First-principles data

[HSE06] alpha-zinc metaphosphate [C2/c]: volume of the unit cell (36 atoms) = 417.2 Å³
[LDA] VNiGa [P63/mmc]: unit-cell volume = 72.15 Å³, number of formula units Z = 2, volume per atom = 12.03 Å³
[SOGGA] Ag2CuSn2 [C2/m]: unit cell volume (Z = 2) = 185.6 Å³, volume per atom = 18.56 Å³
[r²SCAN] CaPd4In2 [I4/mcm]: unit cell volume = 550.4 Å³, number of atoms in the cell = 28
[PET-OMat-S (machine-learned potential)] HfPtRhZn [I-4m2]: volume of the unit cell (8 atoms) = 127.0 Å³, volume per atom = 15.88 Å³
[r2SCAN+rVV10] O5Pd2S [P2/m]: volume of the unit cell (32 atoms) = 393.9 Å³
[r2SCAN+rVV10] RbF·H2O [Pnma]: volume of the conventional unit cell (20 atoms) = 267.4 Å³, volume per atom = 13.37 Å³
[r²SCAN] CsMo3Te3 [P63/m]: cell volume = 426.4 Å³, number of atoms in the cell = 14
[PET-OMAD-S+D3(BJ) (machine-learned potential)] N4SiTi2 [I-42d]: cell volume V = 290.7 Å³, number of atoms in the cell = 28
[rev-vdW-DF2] MgO2Sn [P4/nmm]: unit cell volume = 139.3 Å³, number of formula units Z = 2, volume per atom = 17.41 Å³
[PBEsol] CoCu3Pt2Ti2 [Pm]: unit cell volume (8 atoms) = 104.4 Å³
[r²SCAN] PdRh5 [P4/mmm]: unit cell volume (6 atoms) = 83.50 Å³